DFT results

crystal, space group, theory, result
MgSc2SiSe6, "R-3, #148", r2SCAN, unit cell volume (hexagonal axes) 684.0 Å³; number of formula units Z 3; volume per atom 22.80 Å³
Pb2SnCd2S5, "R3m, #160", LDA, unit-cell volume (hexagonal axes) 674.5 Å³; number of atoms in the cell 30; volume per atom 22.48 Å³
Hf2TiN3, "P-3m1, #164", r2SCAN, volume of the conventional unit cell (Z = 1) 65.64 Å³; volume per atom 10.94 Å³
Sr2GaNbO6, "I4/m, #87", r2SCAN, volume of the unit cell (20 atoms) 245.2 Å³
Pb3SnSeS3, "Cm, #8", HISS, volume of the conventional unit cell (Z = 2) 429.4 Å³
BaSrIn4P4, P-3m1, PBE, cell volume 277.6 Å³; number of atoms in the cell 10
Pd6CoAl2, "Fmmm, #69", PBEsol, conventional cell volume 498.9 Å³; number of formula units Z 4; volume per atom 13.86 Å³
RhNiAl2, "Pmma, #51", PBEsol, volume of the unit cell (Z = 2) 100.1 Å³
Al5P2As3, "R3m, #160", rev-vdW-DF2, unit cell volume (hexagonal axes) 670.9 Å³; number of atoms in the cell 30; volume per atom 22.36 Å³
LiSiBO4, R3, r2SCAN, conventional cell volume (hexagonal axes) 1163 Å³; number of atoms in the cell 126
Sr3CaAu2Zn6, "Pm, #6", PET-OMat-S (machine-learned potential), cell volume V 296.5 Å³; number of formula units Z 1; volume per atom 24.71 Å³
ZrW2N3, "P-3m1, #164", PBEsol, conventional cell volume (Z = 1) 63.12 Å³; volume per atom 10.52 Å³
Pd2ZnAl6, "C2/m, #12", r2SCAN, unit-cell volume 270.4 Å³; number of formula units Z 2
RbCuHfS3, "Cmcm, #63", r2SCAN, volume of the unit cell 538.3 Å³; number of formula units Z 4; volume per atom 22.43 Å³
Sb4SeTe5, "P2/m, #10", r2SCAN+D3(BJ), unit-cell volume 318.5 Å³; number of formula units Z 1; volume per atom 31.85 Å³
LiCuGa2Se4, "I-4, #82", r2SCAN, conventional cell volume 359.1 Å³; number of atoms in the cell 16; volume per atom 22.44 Å³
cubic lanthanum dihydride, -, PBEsol, unit cell volume (12 atoms) 175.2 Å³
In4NP2As, "P3m1, #156", SCAN, cell volume (8 atoms) 188.1 Å³
Rb2NaLiSe2, "P-4m2, #115", r2SCAN, cell volume V 173.9 Å³; number of formula units Z 1
La2BN3, "Pmmn, #59", r2SCAN, unit cell volume (Z = 2) 191.2 Å³; volume per atom 15.93 Å³
NiAl2, "P-3m1, #164", r2SCAN, conventional cell volume 40.36 Å³; number of formula units Z 1
Sr2CaPd3O6, "Fmmm, #69", r2SCAN, volume of the unit cell (Z = 8) 1407 Å³
NiGe (nickel germanide), "I4/mmm, #139", LDA, unit cell volume 106.0 Å³; number of formula units Z 4
FeMoF6, "P2/m, #10", r2SCAN+U, volume of the conventional unit cell 773.3 Å³; number of atoms in the cell 48
La2PdCu3As4, "P-4m2, #115", r2SCAN, unit-cell volume 187.0 Å³; number of formula units Z 1
Cu4GeSiO8, I-4, PBE, volume of the unit cell 336.6 Å³; number of formula units Z 2
Nb2V3W3, "Cmmm, #65", r2SCAN+SOC, unit cell volume (16 atoms) 247.0 Å³
Ba6Zn2HgIn3, "Immm, #71", PBEsol, volume of the unit cell 832.9 Å³; number of atoms in the cell 24
baddeleyite-type TiO2, P21/c, SevenNet-0 (machine-learned potential), unit-cell volume 119.1 Å³; number of formula units Z 4; volume per atom 9.922 Å³
Na2InAlSe4, "I-4, #82", PET-OMAD-S (machine-learned potential), unit cell volume 444.3 Å³; number of formula units Z 2; volume per atom 27.77 Å³
Cs4OBrI, I4mm, LDA, cell volume (Z = 2) 554.7 Å³
WMoSe4, "P-6m2, #187", r2SCAN+rVV10, conventional cell volume 124.0 Å³; number of formula units Z 1; volume per atom 20.66 Å³